According to DFT (r2SCAN), CaO2 [Pna21] (remark: The zero-point shift is larger than 1.5 eV, far beyond any that we have tested, so it's doubtful) has a rate of change of band-gap energy with temperature at 300 K of -1.75 meV/K, a zero-point renormalisation (ZPR) of Eg of -1599 meV, an Eg(300 K) − Eg(static lattice) of -1835 meV, an Eg(300 K) − Eg(0 K) of -236 meV and an average electronic dielectric constant of 3.20. At the DFT (r2SCAN) level, chalcopyrite AlAgSe2 shows a dE_g/dT due to thermal expansion at 300 K of -0.07 meV/K, a ΔEg from zero-point lattice expansion of -16 meV and a thermal expansion (TE) correction to the static-lattice bandgap at 300 K of -26 meV.